First-principles data

Formula & Space group & Method & net magnetic moment μ [μB/atom] \\
\hline
Au5Ge3F & P21/m & r2SCAN & 0.00 \\